First-principles data

Calculations on BaCN2 in R-3m with r2SCAN+rVV10 yield a magnetic moment of 0.00 μB/formula unit.
Calculations on Hg4O2BrF in Pc with r2SCAN+D4 yield a magnetic moment of 0.00 μB/formula unit.
Calculations on CoCuPd8 in Cmmm with vdW-DF (remark: another spin order may be lower) yield a magnetic moment of 3.96 μB/formula unit.
Calculations on NiSn in P6/mmm with r2SCAN meta-GGA yield a magnetic moment of 0.00 μB/formula unit.
With r2SCAN meta-GGA, we obtain for LiBe2Zn2P3 in R-3m a magnetic moment of 0.00 μB/formula unit.
Calculations on CuZnTa2O7 in Pc with r2SCAN+U yield a magnetic moment of 0.00 μB/formula unit.
Calculations on Ruddlesden-Popper SrLa2Al2O7 with r2SCAN meta-GGA yield a magnetic moment of 0.00 μB/formula unit.
Calculations on TbPo in Fm-3m with DFT (PBEsol) (remark: other calculations of this phase find no net moment) yield a magnetic moment of 5.58 μB/formula unit.
Calculations on Sr3ScInSb4 in C2/m with r2SCAN meta-GGA yield a magnetic moment of 0.00 μB/formula unit.
Calculations on PbTi8O3(CO3)15 in P1 with r2SCANh yield a magnetic moment of 0.00 μB/formula unit.
With rVV10+U, we obtain for Ca2GdIn9 in I4/mmm (remark: another spin order may be lower) a magnetic moment of 7.25 μB/formula unit.
With r2SCAN meta-GGA, we obtain for Ca2InN in Cmcm a magnetic moment of 0.00 μB/formula unit.
With r2SCAN+rVV10, we obtain for Li11MgFe12Se12S12 in C2 a magnetic moment of 1.00 μB/formula unit.
Calculations on Hf2MnAu9 in P4/mmm with optB86b-vdW (remark: another spin order may be lower) yield a magnetic moment of 4.61 μB/formula unit.
With DFT (PBEsol), we obtain for ThCrSe3 in Cmcm (remark: another spin order may be lower) a magnetic moment of 3.39 μB/formula unit.
Calculations on Cs2CrBr4 in Cmce with DFT (PBE) yield a magnetic moment of 4.00 μB/formula unit.